Simulation summary

InAl2P3 [I-4m2] by HSE06@PBE -> calculated band gap 2.28 eV
Ba3CeNiO6 [R-3c], compare: mixture by RPBE -> DFT-RPBE band gap energy E_g 1.23 eV
Rb2Lu3AuO6 [R-3m] by PBEsol, quasi-harmonic to first order -> orientationally averaged linear TEC α at room temperature (GGA-PBEsol) 10.6 ppm/°C, average α_L (PBEsol, 300–1000 K) 11.6 ppm/°C, thermodynamic Gruneisen parameter γ_th from PBEsol at room temperature 1.38
V8O [P42/mnm] by a learned potential, quasi-harmonic to first order, on a structure that the potential relaxed and DFT didn't -> average linear thermal expansion coefficient at room temperature (machine-learning potential) 7.2 ppm/°C, mean linear thermal expansion coefficient from 300 to 1000 K predicted by a machine-learning potential 8.0 ppm/°C, Grüneisen parameter γ at room temperature (MLIP) 1.40, α_V K_T (300 K, ML potential) 3.96 MPa/K, α_a(300 K) from a machine-learned interatomic potential 8.4 ppm/°C, linear thermal expansivity parallel to b at room temperature (machine-learned force field) 8.4 ppm/°C
ordered K0.25Na0.75AlSiO4 [I-4] by DFT-r2SCAN -> hydrostatic piezoelectric charge coefficient 0.0 pC/N, highest piezoelectric charge constant in shear 13.8 pC/N, maximum thickness-shear electromechanical coupling coefficient k² 6.6 %
LiThGeH [P-6m2] by DFT-r2SCAN -> density ρ 8.02 g/cm3, ΔE vs. competing phases -75 meV/atom, atomization energy per atom 4.20 eV per atom
Zr2Cd (110) surface [I4/mmm] by DFT-r2SCAN -> vacuum work function 3.61 eV
ordered Ga0.5Al0.5As [R-3m] by DFT-PBE -> electronic DOS in a window of about ±0.2 eV centered on the Fermi energy 0.500 states/eV per atom, ⟨v_F⟩ 7.395 10⁵ m/s